formula  symmetry  system  functional  result  expt.
zinc blende cadmium(II) telluride  F-43m  (001) biaxial strain, ε∥ = +1.5%, ε⊥ = 0  WC  mean electron mass 0.05 electron masses  unstrained CdTe (F-43m): electron mass = 0.11 m_e (298 K)
Li1 Sb1 Sn1  R3m  -  PBEsol, quasi-harmonic to first order  mean linear thermal expansion at 300 K by PBEsol 28.7 10⁻⁶/K; mean Grüneisen parameter at 300 K by PBEsol 1.34; thermal pressure coefficient at 300 K by PBEsol 2.10 MPa/K  -
Ca3 N1 Sb1  R-3m  -  r2SCAN, without spin-orbit coupling, averaged at 300 K  mean hole mass 0.30 mₑ  -
Co2 Si2 Zr1  I4/mmm  -  r²SCAN  volume 13 Å³ per atom  -
Ni2AlSi3  C2221  -  r2SCAN, from the optical spectrum  plasma energy of the free electrons 4.73 eV  -
Ni3 Sn2 Ti2  R3m  -  GGA-PBE  density 7.66 g/cm³; cohesive energy 4.90 eV/atom; states at Fermi level 0.56 per eV per atom  -
Ta1 Ti1 W2  P4mm  -  AM05  lowest optical phonon at the zone centre (negative if imaginary) 111.6 cm⁻¹  -
Gd2 Hf1 N4 U1  R3m  -  r²SCAN  shear modulus 123 GPa; Young's modulus 304 GPa  -
B2 Nd1 Os2  Fddd  -  PBEsol, fully quasi-harmonic  mean linear thermal expansion at 300 K in the full quasi-harmonic approximation by PBEsol 4.4 10⁻⁶/K  -
Ba2 Br1 H3  P-3m1  -  r²SCAN  net moment 0.0 μB per atom  -
NbPd3In2  P4/mmm  -  r²SCAN  volume 17 Å³ per atom  -
Na1 Se2 Tl1  R-3m  -  r²SCAN  density 6.29 g/cm³; energy above competing phases 28 meV/atom; cohesive energy 2.71 eV/atom  -